Calculated properties

## rock-salt ScP in Fm-3m, (111) surface, ending in half a plane of P over Sc
r2SCAN results
E_vac − E_F: 5.6 eV

## WC-type MoP(0001)/columbite MgNb2O6(100) interface
r2SCAN+rVV10 with HSE06 band edges results
remark: this method failed a lab check: a barrier's change between two metals on one substrate
n-type SBH: 0.52 eV
p-type SBH: 4.66 eV

## La2Ni3RuGe4 in P-4m2, tetragonal
r2SCAN results
ρλ figure of merit along the worst transport axis: 98.7 ×10⁻¹⁶ Ω m²

## RbCaCdBr5 in C2/c, monoclinic
r2SCAN + spin-orbit coupling results
valence-band spin splitting Δ_v: 0.00 meV
linear-in-k valence-band spin-splitting parameter: 0.00 eV Å
spin-orbit-induced spin splitting in the conduction band: 0.00 meV
conduction-band spin-splitting coefficient α: 0.00 eV Å

## W2CoNi in Pmm2, on the lattice of W2RuNi
PBEsol results
remark: without LO-TO splitting
maximum zone-center phonon frequency (no LO-TO splitting): 222 cm⁻¹

## Ag3TaTe4 in P-43m, holes
r2SCAN + spin-orbit coupling results
thermoelectric power at 600 K and a carrier density of 1e+18 cm⁻³: 585 μV K⁻¹
thermoelectric power at 600 K and a carrier density of 1e+19 cm⁻³: 388 μV K⁻¹
thermoelectric power at 600 K and a carrier density of 1e+20 cm⁻³: 206 μV K⁻¹
thermoelectric power at 600 K and a carrier density of 1e+21 cm⁻³: 77 μV K⁻¹

## Ba2Bi2Si4O13 in C2/c, monoclinic, temperature: 300 K
r2SCAN results
median heat-carrier MFP: 18 nm
median group velocity of heat-carrying phonons: 2.1 km s⁻¹
median lifetime of heat-carrying phonons: 8.1 ps

## K4Pa3NbO12 in Im-3m
r2SCAN results
n(K 3p) per atom summed over filled states: 6.0
DOS-weighted average of E − E_VBM over occupied K 3p states: -11.81 eV
n(Pa 6d) per atom summed over filled states: 1.6
DOS-weighted average of E − E_VBM over occupied Pa 6d states: -2.94 eV
n(Pa 5f) per atom summed over filled states: 1.5
DOS-weighted average of E − E_VBM over occupied Pa 5f states: -1.69 eV

## BiGe4Te5 in Immm, orthorhombic
r2SCAN results
net magnetization: 0.0 μB/atom

## NaPrGeS4 in P21/m, monoclinic
r2SCAN results
mean Bader charge on sodium atoms: 0.90 e
mean Bader charge on praseodymium atoms: 2.00 e
mean Bader charge on germanium atoms: 1.41 e
mean Bader charge on sulfur atoms: -1.08 e

## PIO4 in C2/c, monoclinic
r2SCAN shifted to the HSE06 gap results
zero-frequency electronic refractive index: 1.95
high-frequency dielectric constant ε_∞: 3.82
refractive index at a wavelength of 589 nm: 2.01
long-wavelength refractive-index anisotropy: 0.431
Δn at 589 nm: 0.478
V_d: 25

## CsAl3Te5 in P21/c
an independent-particle absorption spectrum (r2SCAN+rVV10, shifted to HSE06's gap) results
remark: by direct transitions alone, 0.32 eV above the indirect gap
E(α = 1 μm⁻¹): 3.04 eV

## CaHgF5 in C2/c, monoclinic
r2SCAN results
effective electron mass in the b direction: 6.3 mₑ
conduction-band effective mass along c: 10 mₑ
m_e* (⊥ bc): 11 mₑ

## KZrS2F in Pnma, orthorhombic
r2SCAN+rVV10 results
bulk modulus: 47 GPa

## Fe-Co-Zr metallic glass (34 at.% Co and 15 at.% Zr, balance Fe)
r2SCAN results
remark: a learned potential made the glass; this method failed its lab check
lattice thermal conductivity at 300 K: 0.82 W/(m·K)

## YPSe3S in P-1, (011) surface, ending in Se over S
r2SCAN+rVV10 results
energy of filled surface states above the top of the valence band: 0.17 eV
mean in-plane tensile surface stress: -0.7 N/m

## BiSc(BO3)2 in R-3, at 300 K
r2SCAN results
κ_L along a: 5.1 W/(m·K)
lattice thermal conductivity along the b axis: 5.1 W/(m·K)
κ_ph ∥ c: 3.9 W/(m·K)

## Rb2AgPbF6 in I4/m, tetragonal
r2SCAN results
formation energy: -2.4 eV/atom

## KNaHfS3 in C2/m
HSE06 results
calculated lowest direct bandgap: 3.43 eV
calculated E_g^SOC: 3.12 eV
calculated min. direct gap (incl. SOC): 3.41 eV

## La2Pt3AuSi4 in P-4m2, tetragonal
r2SCAN results
real relative permittivity (n² − k²) at 633 nm: 2.2
ε″(633 nm): 13

## Sc4In2O9 in P-3c1, at 600 K
r2SCAN results
frequency below which phonons contribute 50% of κ_L: 73 cm⁻¹
frequency below which phonons contribute 90% of κ_L: 167 cm⁻¹

## BaLuCuSe3 in Cmcm, orthorhombic
r2SCAN+rVV10 results
valence-band separation E_v1 − E_v2: 0.03 eV

## Cs2CdSnTe4 in I-42m
derived from HSE06 and from r2SCAN's bands fitted to HSE06's (with spin-orbit coupling) results
calculated E_g^SOC: 1.32 eV

## ordered Si0.25Ge0.75 in P3m1, trigonal, (0001) plane strained biaxially by +3%, remaining dimensions unchanged
GFN1-xTB (tight binding) results
remark: doubtful: the gap is so narrow that the bands may be crossed or inverted
calculated lowest direct bandgap: 0.043 eV

## ScNiSn2 in Cmcm, orthorhombic
r2SCAN results
scandium electric field gradient (V_zz): -0.17 ×10²¹ V/m²
quadrupole asymmetry parameter for scandium: 0.32
absolute value of the nuclear quadrupole coupling constant of scandium: 0.879 MHz
highest Sc NQR frequency: 0.186 MHz
nickel electric field gradient (V_zz): -1.44 ×10²¹ V/m²
quadrupole asymmetry parameter for nickel: 0.03

## rutile IrO2(100) covered by β′-NbRu(101)
r2SCAN+rVV10 results
ideal work of separation (W_sep): 4.74 J/m²
shortest film–substrate distance: 2.06 angstrom
ΔΦ (NbRu relative to IrO2): -1.71 eV

## cubic Ge(110) on cubic CdS(110)
r2SCAN+rVV10 with dielectric-dependent hybrid r2SCAN band edges results
remark: this method missed its lab check
conduction band offset of Ge with respect to CdS: 0.08 eV
experiment: the interface of Ge with CdS: conduction band offset = 0 eV (in size, amorphous Ge on cleaved CdS, photoemission)

## YBi2O4Br in P4/mmm, tetragonal, electron carriers
HSE06 + spin-orbit coupling results
thermoelectric power at 600 K and a carrier density of 1e+18 cm⁻³: -432 μV K⁻¹
thermoelectric power at 600 K and a carrier density of 1e+19 cm⁻³: -240 μV K⁻¹
thermoelectric power at 600 K and a carrier density of 1e+20 cm⁻³: -86 μV K⁻¹

## Fe3BO6 in Pnma, orthorhombic
HSE06 results
maximum absolute local magnetic moment on Fe (atomic-sphere integration): 3.93 Bohr magnetons
maximum absolute local magnetic moment on O (atomic-sphere integration): 0.14 Bohr magnetons

## Ca3Rh4Si4 in I-43m, cubic
r2SCAN results
V/N: 18 Å³ per atom

## Tl3AgI5 in P-62c, hexagonal
r2SCAN+rVV10 results
mean Bader charge on thallium atoms: 0.61 e
mean Bader charge on silver atoms: 0.39 e
mean Bader charge on iodine atoms: -0.44 e

## Ti3SnO8 in Immm, O 1s core level, reference: IrO2, in space group 136
r2SCAN results
electron binding energy with the valence band edge E_v taken as zero: 528.13 eV
ΔBE: -1.87 eV
initial-state contribution to the core-level shift: -3.00 eV
screening correction to the initial-state core-level shift: 1.13 eV